{"formula": "La4Pd2In5", "sg": "P2/m", "xc": "DFT-r2SCAN", "energy above hull [meV/atom]": 91, "cohesive energy [eV/atom]": 3.97, "states at Fermi level [per eV per atom]": 0.65, "unenhanced Sommerfeld coefficient [mJ/(mol K²)]": 16.9, "density [g/cm³]": 7.36}
{"formula": "rhombohedral W3V2Ti2", "sg": "No. 166", "xc": "DFT-r2SCAN", "energy above hull [meV/atom]": 22, "cohesive energy [eV/atom]": 6.13, "states at Fermi level [per eV per atom]": 0.87, "unenhanced Sommerfeld coefficient [mJ/(mol K²)]": 14.35, "density [g/cm³]": 11.53, "formation energy with spin-orbit coupling [eV/atom]": -0.032}
{"formula": "orthorhombic Ir3La2Si5", "sg": "No. 72", "xc": "DFT-r2SCAN", "energy above hull [meV/atom]": 0.0, "cohesive energy [eV/atom]": 6.28, "states at Fermi level [per eV per atom]": 0.36, "unenhanced Sommerfeld coefficient [mJ/(mol K²)]": 8.4, "density [g/cm³]": 9.39, "formation energy with spin-orbit coupling [eV/atom]": -1.011}
{"formula": "rhombohedral RhNi2CoSc4", "sg": "No. 166", "xc": "DFT-r2SCAN", "energy above hull [meV/atom]": 19, "cohesive energy [eV/atom]": 5.01, "states at Fermi level [per eV per atom]": 0.62, "unenhanced Sommerfeld coefficient [mJ/(mol K²)]": 11.68, "density [g/cm³]": 5.96}
{"formula": "monoclinic PuPa2Na2Se6", "sg": "No. 12", "xc": "r2SCAN+rVV10", "energy above hull [meV/atom]": 58, "cohesive energy [eV/atom]": 4.88, "states at Fermi level [per eV per atom]": 0.37, "unenhanced Sommerfeld coefficient [mJ/(mol K²)]": 9.7, "density [g/cm³]": 6.48, "formation energy with spin-orbit coupling [eV/atom]": -1.602}
{"formula": "Pt6GaAl", "sg": "P4/mmm", "xc": "DFT-r2SCAN", "energy above hull [meV/atom]": 15, "cohesive energy [eV/atom]": 5.66, "states at Fermi level [per eV per atom]": 0.68, "unenhanced Sommerfeld coefficient [mJ/(mol K²)]": 12.80, "density [g/cm³]": 17.75, "formation energy with spin-orbit coupling [eV/atom]": -0.568}
{"formula": "monoclinic Cr3Se4", "xc": "DFT-r2SCAN", "energy above hull [meV/atom]": 0.0, "cohesive energy [eV/atom]": 3.77, "states at Fermi level [per eV per atom]": 0.27, "unenhanced Sommerfeld coefficient [mJ/(mol K²)]": 4.41, "density [g/cm³]": 5.59, "experimental value": "density 5.818 g/cm³ (monoclinic, NiAs-related, X-ray density, X-ray diffraction)"}
{"formula": "tetragonal Pt3PdSr2Si4", "sg": "No. 115", "xc": "DFT-r2SCAN", "energy above hull [meV/atom]": 1, "cohesive energy [eV/atom]": 5.28, "states at Fermi level [per eV per atom]": 0.42, "unenhanced Sommerfeld coefficient [mJ/(mol K²)]": 9.9, "density [g/cm³]": 8.87, "formation energy with spin-orbit coupling [eV/atom]": -0.933}